Calculated properties

At the DFT (r2SCAN) level, the (102) tetragonal ordered CuIn0.5Ga0.5Se2 surface (No. 82) (terminated by Se over Cu2InGaSe2, from the bulk band edges) shows a surface EA of 4.75 eV. According to DFT (r2SCAN), the (0001) surface of α-Ga2O3 (R-3c) (ending in Ga over 3 O, from the bulk band edges) has a surface EA of 3.48 eV. Experimentally, Ga2O3 (C2/m) has a surface electron affinity of 4 eV. At the hybrid DFT (HSE06) level, the (101) surface of ScTe4 (P4/mcc) (9.7 Å film) shows a surface EA of 4.73 eV. According to hybrid DFT (HSE06), the (011) orthorhombic SrLuCuSe3 surface (No. 63) (terminated by Cu over Se, from the bulk band edges) has a surface EA of 3.88 eV.